First-principles data

formula	space group	theory	remark	result
monoclinic InTeO₃F	P2₁/c, #14	r2SCAN+rVV10	-	maximum phonon frequency 734 1/cm; ωLO,max at Γ 734 1/cm; average phonon frequency 322 1/cm; Debye temperature from the mean phonon frequency 618 K; maximum phonon gap 43 1/cm; zero-point vibrational energy (ZPVE) 59.9 meV per atom
orthorhombic InAgTeS	I2₁2₁2₁, #24	r2SCAN+rVV10	has imaginary modes	maximum phonon frequency 313 1/cm; ωLO,max at Γ 313 1/cm
γ-NaBH₄	-	r2SCAN	-	maximum phonon frequency 2469 1/cm; average phonon frequency 985 1/cm; Debye temperature from the mean phonon frequency 1889 K; maximum phonon gap 1083 1/cm; zero-point vibrational energy (ZPVE) 183.1 meV per atom; constant-volume specific heat (Cv, 298 K) 1.88 kJ/(kg K)
CoCrSe2	Pmm2	r2SCAN+rVV10	may be too low, without LO-TO splitting	maximum phonon frequency 294 1/cm
orthorhombic GeVO₄	Cmmm, #65	r2SCAN+U	-	maximum phonon frequency 845 1/cm; average phonon frequency 429 1/cm; Debye temperature from the mean phonon frequency 824 K; maximum phonon gap 0 1/cm; zero-point vibrational energy (ZPVE) 79.8 meV per atom; constant-volume specific heat (Cv, 298 K) 0.558 kJ/(kg K)
orthorhombic SnCuSbS₄	Imma, #74	r2SCAN	may be too low, without LO-TO splitting	maximum phonon frequency 342 1/cm
MnIn2Zr2S6	C2/m	r2SCAN	-	maximum phonon frequency 336 1/cm; ωLO,max at Γ 328 1/cm; average phonon frequency 166 1/cm; Debye temperature from the mean phonon frequency 318 K; maximum phonon gap 0 1/cm; zero-point vibrational energy (ZPVE) 30.8 meV per atom
triclinic C₁₂H₁₂CdCl₂N₂O₂	P-1, #2	r2SCAN+rVV10	-	maximum phonon frequency 3201 1/cm; average phonon frequency 1088 1/cm; Debye temperature from the mean phonon frequency 2087 K; maximum phonon gap 1399 1/cm; zero-point vibrational energy (ZPVE) 202.3 meV per atom; constant-volume specific heat (Cv, 298 K) 0.748 kJ/(kg K)